Calculated properties

At the DD-RSH-CAM level, a substitutional Nd impurity at the K site in KAsF$_{6}$ (R$\bar{3}$m) (remark: further charges may be stable; 4f levels left out) shows a transition level above valence band (+2/0) of 8.34 eV and a transition level below conduction band (+2/0) of 4.88 eV.

At the r²SCAN+rVV10 level, Ba$_{2}$Al$_{2}$Sb$_{3}$ (C2/m) shows a mean Bader charge (Ba) of 1.29 e, a mean Bader charge (Al) of 1.28 e and a mean Bader charge (Sb) of -1.71 e.

At the G0W0 from r²SCAN (with r²SCAN's spin-orbit coupling added) level, η-UO$_{3}$ shows a computed least direct gap by G0W0 with spin-orbit coupling of 3.91 eV and a computed excess of the least direct gap over the band gap by G0W0 with spin-orbit coupling of 0.00 eV.

At the DFT-r2SCAN level, La$_{2}$Pd$_{6}$B (P$\bar{3}$m1) shows a colour CIELAB (L*) of 76, a colour CIELAB (a*) of -4, a colour CIELAB (b*) of 4 and a colour CIELAB (C*) of 5.

At the DFT-r2SCAN level, Sc$_{5}$HfAs$_{6}$ (C2/m) shows an elastic constant (C44) of 80.8 GPa, an elastic constant (C55) of 80.2 GPa, an elastic constant (C66) of 66.9 GPa, an elastic constant (C15) of -18.9 GPa, an elastic constant (C25) of 19.4 GPa and an elastic constant (C35) of 0.1 GPa.

At the DFT-r2SCAN level, SrCoIrB2 (I-4m2) shows a field gradient Vzz (B) of 1.26 ×10²¹ V/m², a field gradient's asymmetry (B) of 0.46, a quadrupole coupling size (B) of 1.24 MHz and a highest NQR line (B) of 0.641 MHz.

According to DFT-r2SCAN, inverse perovskite Ba$_{3}$SiO has a lattice thermal conductivity in its best direction at 300 K by the Boltzmann equation in r2SCAN of 1.44 W/(m K).

At the PET-OMat-S (machine-learned potential) level, double perovskite Sr$_{2}$AlTaO$_{6}$ (Fm$\bar{3}$m) shows a lowest optical phonon at the zone centre (negative if imaginary) of 29.62 cm⁻¹.

At the r²SCAN+rVV10 with HSE06 band edges level, Pm-3m FeRh(111) on P63/mmc InSe(0001) (remark: this method failed a lab check: a barrier's change between two metals on one substrate) shows an electron barrier of -0.0828 eV and a hole barrier of 1.20 eV.

According to r²SCAN+rVV10, C$_{7}$H$_{10}$N$_{2}$O$_{5}$ (P2$_{1}$) has an electron density of states mass of 13 m_e, an effective density of conduction states at 300 K of 1.2e+21 per cm³, a distance to the next conduction band of 0.00 eV, a hole mass of 5.1 m_e, a hole density of states mass of 5.3 m_e and an effective density of valence states at 300 K of 3e+20 per cm³.

According to DFT-PBEsol, CsAgAu$_{2}$Se$_{2}$ (C2/m) ((001) plane strained biaxially by +1.6%, remaining dimensions unchanged) has a computed smallest direct gap of 1.889 eV.

According to r²SCAN+D3(BJ), C13H10N4O5 (C2) (at 1.5 GPa) (remark: doubtful) has a hole mass (harmonic mean over directions) of 2.748 m_e.

At the DFT-r2SCAN level, FrAgF$_{4}$ (Immm) shows an energy above hull of 8 meV/atom, a density of 5.92 g/cm³ and a formation energy with spin-orbit coupling of -1.897 eV/atom.

At the r²SCAN with HSE06 band edges level, a ZrGe contact to AlN (0001) (remark: this method failed its lab check) shows an electron barrier of 2.31 eV and a hole barrier of 3.30 eV.

According to DFT-r2SCAN, W3MnB4 (Pmm2) has an interband ε2 (3 eV) of 15 and an interband ε2 (5 eV) of 12.

At the DFT-r2SCAN level, Pd5Be4P (Cmmm) shows a density of 8.08 g/cm³, an energy above competing phases of 81 meV/atom, a cohesive energy of 4.39 eV/atom and a states at Fermi level of 0.29 per eV per atom.

At the DFT-r2SCAN level, K$_{2}$(OH)Cl (P2$_{1}$/m) shows an electrons per atom (filled shells, K 3p) of 6.0, a band centre from the valence band top (filled shells, K 3p) of -11.73 eV, an electrons per atom (filled shells, O 2p) of 5.3, a band centre from the valence band top (filled shells, O 2p) of -0.95 eV, an electrons per atom (filled shells, H 1s) of 0.3 and a band centre from the valence band top (filled shells, H 1s) of -3.84 eV.

At the DFT-r2SCAN level, the (010) surface of Y4GeO8 (Pnma) (ending in half a plane of O over half a plane of Y, half a plane of Y, half a plane of O and O) shows a filled surface states above valence top of 0.55 eV, an empty surface states below conduction bottom of 0.57 eV and a tensile surface stress averaged over directions of 0.9 N/m.

At the DFT-r2SCAN level, Ti3P-type Nb$_{3}$Si shows a rms displacement along one axis at 298 K (Nb) of 0.064 Å and a rms displacement along one axis at 298 K (Si) of 0.067 Å.

At the DFT-r2SCAN level, LiRuPdSi (F$\bar{4}$3m) shows a states at the Fermi level per eV per atom of its element (Ru 4d) of 0.67, a states at the Fermi level per eV per atom of its element (Pd 4d) of 0.14 and a states at the Fermi level per eV per atom of its element (Si 3p) of 0.14.

At the DFT-r2SCAN level, Y$_{2}$Au$_{4}$InGa$_{3}$ (P$\bar{4}$m2) shows a volume of 20.4 Å³/atom.

According to DD-r²SCANH with spin-orbit coupling, β-NaFeO2-type ZnGeN$_{2}$ has a computed band gap of 3.68 eV. Experimentally, it has a band gap of 3.3 eV (orthorhombic).

At the DFT-r2SCAN level, CeTh$_{3}$S$_{8}$ (I4/mmm) shows a hole mass (in the ab plane) of 0.71 m_e and a hole mass (along c) of 0.81 m_e.

According to DFT (LDA), C$_{14}$H$_{12}$Br$_{4}$ (P$\bar{1}$) (at a pressure of 1.5 GPa) has a hole mass (harmonic mean over directions) of 1.448 m_e.

According to DFT (LDA), a Sc$_{2}$Cu$_{2}$Zn$_{3}$(1 0 0) slab (C2/m) (4.2 Å slab) has a density of states within about 0.2 eV of the Fermi level of 0.806 states/eV per atom.

According to DFT-r2SCAN, Ca2Ir2Sn (C2/c) has a reflectance (450 nm) of 45 %, a reflectance (550 nm) of 45 %, a reflectance (633 nm) of 42 % and a reflectance (650 nm) of 42 %.

At the DFT-r2SCAN level, PbAc3Ga5O14 (P321) (at 600 K) shows a lattice thermal conductivity of 1.0 W/(m K), an isotopically pure lattice thermal conductivity of 1.0 W/(m K), a lattice thermal conductivity in 100 nm grains of 0.99 W/(m K), a lattice thermal diffusivity of 0.38 mm²/s, an isochoric heat capacity of 2.71 MJ/(m³ K) and a heat capacity weighted anharmonic linewidth percent of frequency of 7.6.

According to DFT-r2SCAN, LaP$_{5}$ (P2$_{1}$/m) has a net moment of 0.00 μB/atom.

According to DFT-r2SCAN, BaAgF$_{6}$ (P$\bar{1}$) has a hole mass (at 9° from [011]) of 14 m_e and a hole mass (at 26° from a) of 25 m_e.

According to DFT-PBEsol, BaRuAsF (P4/nmm) has a computed band gap of 0.00 eV.

At the DFT-r2SCAN level, Pt4Cu (R-3m) shows a states at the Fermi level of 1.20 per eV per atom.

At the DFT-r2SCAN level, Y15MnO16(O2)8 (Cm) shows a bulk modulus of 150 GPa.